DFT results

formula & space group & functional & result \\
\hline
2H-tin disulfide & P-3m1 & PBEsol on HSE06 bands + spin-orbit coupling & μh (⊥ c, 300 K) 5.692 cm² V⁻¹ s⁻¹; hole mobility along the c axis at 300 K 36.11 cm² V⁻¹ s⁻¹; average hole mobility in the strained plane at 300 K 5.692 cm² V⁻¹ s⁻¹; μh,⊥ (⊥ to strained plane, T = 300 K) 36.11 cm² V⁻¹ s⁻¹ \\
ordered Ge0.5Si0.5C & P-6m2 & PBEsol on HSE06 bands + spin-orbit coupling & μh (⊥ c, 300 K) 67.25 cm² V⁻¹ s⁻¹; hole mobility along the c axis at 300 K 16.79 cm² V⁻¹ s⁻¹; hole mobility along the stress direction at 300 K 67.25 cm² V⁻¹ s⁻¹; mean transverse hole mobility μh (⊥ loading axis, T = 300 K) 42.02 cm² V⁻¹ s⁻¹ \\